compound  symmetry  theory  result
TaMoInC  P-3m1  HSE06  unit cell volume 119.5 Å³; number of atoms in the cell 8; volume per atom 14.93 Å³
magnesium arsenide (MgAs2)  I4122, tetragonal  HSE06  unit cell volume 288.3 Å³; number of formula units Z 4
beta-zirconium chloronitride  -  PBE+D3(BJ)  unit cell volume (hexagonal axes) 309.2 Å³; number of atoms in the cell 18; volume per atom 17.18 Å³
Co2PdCu2  C2/m  EAM (force field)  unit cell volume 122.7 Å³; number of atoms in the cell 10
Cd2InMgPd6Si2  R3m, rhombohedral  r2SCAN  unit cell volume (hexagonal axes, 36 atoms) 590.3 Å³; volume per atom 16.40 Å³
fcc palladium  -  TPSS  unit cell volume 59.54 Å³; number of atoms in the cell 4
intermetallic PdNi5  P-62m, hexagonal  PET-OMat-S (machine-learned potential)  unit cell volume (6 atoms) 69.86 Å³; volume per atom 11.64 Å³
intermetallic BaMg2Sn  P4/nmm, tetragonal  r2SCAN  unit cell volume 504.5 Å³; number of formula units Z 4; volume per atom 31.53 Å³
V2AlC MAX phase  P63/mmc  r2SCAN  unit cell volume 94.56 Å³; number of formula units Z 2
W2C  Pbcn  PET-OMAD-S (machine-learned potential)  unit cell volume 148.0 Å³; number of atoms in the cell 12
MgTi2C  R3m  r²SCAN+SOC  unit cell volume (hexagonal axes) 185.6 Å³; number of atoms in the cell 12; volume per atom 15.47 Å³
gold copper fluoride (AuCuF6)  R-3, rhombohedral  r²SCAN+SOC  unit cell volume (hexagonal axes, 24 atoms) 337.2 Å³
gold aluminum gallium selenide (Au3Al2GaSe6)  Cm, monoclinic  revPBE  unit cell volume 674.4 Å³; number of atoms in the cell 24
intermetallic ScTa3  P63/mmc, hexagonal  BEEF-vdW  unit cell volume (Z = 2) 158.3 Å³; volume per atom 19.78 Å³
potassium copper mercury oxide (K4CuHgO4)  Imma, orthorhombic  r²SCAN+rVV10  unit cell volume (Z = 4) 916.8 Å³; volume per atom 22.92 Å³
intermetallic Nb2Pt2GaAl  P-4m2, tetragonal  HSE06  unit cell volume 109.0 Å³; number of formula units Z 1; volume per atom 18.16 Å³